formula & symmetry & theory & intrinsic σ/τ along the a axis at room temperature [×10¹⁸ per Ω m s] & intrinsic σ/τ along the a axis at 600 K [×10¹⁸ per Ω m s] & intrinsic σ/τ along the a axis at 900 K [×10¹⁸ per Ω m s] & c-axis electrical conductivity per relaxation time σ/τ of the undoped material at 600 K [×10¹⁸ per Ω m s] & c-axis electrical conductivity per relaxation time σ/τ of the undoped material at 900 K [×10¹⁸ per Ω m s] \\
\hline
trigonal Sc2Te3 & P-31c, no. 163 & HSE06 + SOC & 0.00010 & 0.056 & 0.54 & 0.038 & 0.39 \\